Simulation summary

La₂Sc₄As₂S in Cm, (001) in-plane biaxial strain of -2.4% by DFT-r2SCAN -> longest distance from Sc to its first shell of neighbours 3.099 Å, strain normal to the (001) plane 2.250 %